First-principles data

formula, space group, theory, result
Mg₆Ir₂Pt, P-3m1, r²SCAN, interband contribution to ε_2 at 0.5 eV 40; interband contribution to ε_2 at 0.75 eV 42; interband contribution to ε_2 at 1 eV 37; interband contribution to ε_2 at 1.25 eV 30; interband contribution to ε_2 at 1.5 eV 24; interband contribution to ε_2 at 2 eV 16
ScCo₂B₆, Immm, r²SCAN, interband contribution to ε_2 at 0.5 eV 25; interband contribution to ε_2 at 0.75 eV 22; interband contribution to ε_2 at 1 eV 25; interband contribution to ε_2 at 1.25 eV 25; interband contribution to ε_2 at 1.5 eV 22; interband contribution to ε_2 at 2 eV 20
CaLa₂Al₉, R-3m, r²SCAN, interband contribution to ε_2 at 3 eV 16; interband contribution to ε_2 at 5 eV 4.7
Pd₃Sn₂Sb, Cmcm, r²SCAN, interband contribution to ε_2 at 0.5 eV 105; interband contribution to ε_2 at 0.75 eV 48; interband contribution to ε_2 at 1 eV 31; interband contribution to ε_2 at 1.25 eV 21; interband contribution to ε_2 at 1.5 eV 19; interband contribution to ε_2 at 2 eV 14
Mg3Ga3Sn, P63/m, r²SCAN, interband contribution to ε_2 at 3 eV 9.3; interband contribution to ε_2 at 5 eV 1.9
MgPtZn₄, P6/mmm, r²SCAN, interband contribution to ε_2 at 0.5 eV 46; interband contribution to ε_2 at 0.75 eV 47; interband contribution to ε_2 at 1 eV 33; interband contribution to ε_2 at 1.25 eV 31; interband contribution to ε_2 at 1.5 eV 26; interband contribution to ε_2 at 2 eV 21
La₂Ir₄Ga₃Sb, P-4m2, r²SCAN, interband contribution to ε_2 at 0.5 eV 41; interband contribution to ε_2 at 0.75 eV 31; interband contribution to ε_2 at 1 eV 45; interband contribution to ε_2 at 1.25 eV 32; interband contribution to ε_2 at 1.5 eV 28; interband contribution to ε_2 at 2 eV 17
CaYSc2Se4, P2/m, r²SCAN, interband contribution to ε_2 at 0.5 eV 38; interband contribution to ε_2 at 0.75 eV 13; interband contribution to ε_2 at 1 eV 5.1; interband contribution to ε_2 at 1.25 eV 3.6; interband contribution to ε_2 at 1.5 eV 2.8; interband contribution to ε_2 at 2 eV 2.0